Calculated properties

compound	symmetry	lab value	functional	G-modulus [GPa]	Young's modulus E [GPa]	Poisson's ratio (μ)	mass density [g/cc]	bulk modulus [GPa]	universal anisotropy
triiron tetraoxide	Cmcm	Fe3O4 (Fd-3m): bulk modulus 183.4 GPa; Fe3O4 (magnetite, Fd-3m): Young's modulus 219 GPa (mineral average), Poisson's ratio 0.26 (isotropic polycrystalline average); Fe3O4 (magnetite, inverse spinel, Fd-3m): shear modulus 60.3 GPa (single crystal, VRH average from single-crystal constants, GHz ultrasonic interferometry), density 5.18 g/cm³	r2SCAN+U	79.8	211	0.32	5.56	196	0.56
GaNi3Ca2Ge4	P-4m2	-	r2SCAN	40.0	106	0.32	6.12	98.5	0.23